Calculated properties

B3Sc2Tl (space group P-3m1, No. 164) was studied in r2SCAN, where its total magnetic moment equals 0.00 μB per formula unit.

CoO6RuZr (space group Pna2_1, No. 33) was studied in r2SCAN+U, where its total spin moment equals 0.00 μB/formula unit.

Ni3Sc7Zn2 (space group C2/m, No. 12) was studied in r2SCAN, where its net magnetic moment equals 0.00 μB per formula unit.

RhVO4 (space group Pnma) was studied in LDA, where its net magnetic moment equals 0.00 μB/formula unit.

Ni2HfO4 (space group P21) was studied in PBE+U, where its net magnetic moment equals 0.00 μB per formula unit.

Cu5LiSi2 (space group R-3m, No. 166) was studied in r2SCAN, where its magnetic moment equals 0.00 μB/formula unit.

thortveitite-type O7Si2Y2 was studied in PBE0, where its net magnetic moment equals 0.00 μB/formula unit.

B2CoO4 (space group C2/c, No. 15) was studied in r2SCAN+U, where its magnetic moment equals 0.00 μB/formula unit.

Within LDA, IrAg3N (space group Pm-3m) (remark: doubtful) is found to have a total magnetic moment of 0.00 μB per formula unit.

B1 NdTe was studied in LDA (remark: other calculations of this phase find no net moment), where its total spin moment equals 3.93 μB per formula unit.

BiP4Y6 (space group Cmcm, No. 63) was studied in r2SCAN+rVV10, where its net moment m per formula unit equals 0.00 μB.

Within r2SCAN, C2LuTa (space group R-3m, No. 166) is found to have a total magnetic moment of 0.00 μB/formula unit.